First-principles data

Within r2SCAN meta-GGA, BaSrZrO<sub>4</sub> in Aem2 is found to have a unit cell volume of 454.2 Å³, a number of formula units Z of 4 and a volume per atom of 16.22 Å³.
Within DFT (PBE), lead hafnate (PbHfO<sub>3</sub>) in P4mm is found to have a unit cell volume (Z = 1) of 72.57 Å³.
Within r2SCAN meta-GGA, B2 CoHf in Pm-3m (remark: not the ground state; doubtful) is found to have a unit cell volume of 31.87 Å³ and a number of atoms in the cell of 2.
Within rVV10, GeSe in C2/m is found to have a unit cell volume (8 atoms) of 201.7 Å³.
Within revPBE+D3, 1T-titanium disulfide is found to have a unit cell volume (Z = 1) of 51.57 Å³.
HfTa<sub>2</sub>Nb<sub>3</sub>N<sub>6</sub> in Cm was studied in SevenNet-0 (machine-learned potential), where its unit cell volume (24 atoms) equals 265.6 Å³ and its volume per atom equals 11.07 Å³.
Within DFT (PBE), WRePt<sub>2</sub> in P4/mmm is found to have a unit cell volume (4 atoms) of 61.28 Å³ and a volume per atom of 15.32 Å³.
Within r2SCAN meta-GGA, CsCl-type MgAu is found to have a unit cell volume (Z = 1) of 35.00 Å³.